DFT results

Li<sub>2</sub>CaGeO<sub>4</sub> in No. 121 was studied in r2SCAN, where its bulk over shear modulus equals 1.82, its longitudinal sound speed equals 6.65 km/s, its transverse sound speed equals 3.75 km/s, its mean sound speed equals 4.17 km/s, its Debye temperature equals 561 K and its minimum lattice thermal conductivity equals 1.6 W/(m K).

Within r2SCAN, Ca2CuZn4Si3 in P-4m2 (remark: metallic, and in good metals electrons carry most of the heat) is found to have a bulk over shear modulus of 2.03, a longitudinal sound speed of 5.32 km/s, a transverse sound speed of 2.90 km/s, a mean sound speed of 3.24 km/s, a Debye temperature of 372 K and a minimum lattice thermal conductivity of 0.92 W/(m K).

Within r2SCAN+rVV10, Ca2ZnSb2 in Pnma is found to have a bulk over shear modulus of 1.46, a longitudinal sound speed of 3.99 km/s, a transverse sound speed of 2.39 km/s, a mean sound speed of 2.64 km/s, a Debye temperature of 260 K and a minimum lattice thermal conductivity of 0.53 W/(m K).

Na<sub>2</sub>(HPO<sub>3</sub>F)<sub>2</sub>·5H<sub>2</sub>O in No. 15 was studied in r2SCAN+rVV10, where its bulk over shear modulus equals 2.20, its longitudinal sound speed equals 4.44 km/s, its transverse sound speed equals 2.36 km/s, its mean sound speed equals 2.64 km/s, its Debye temperature equals 367 K and its minimum lattice thermal conductivity equals 1.1 W/(m K).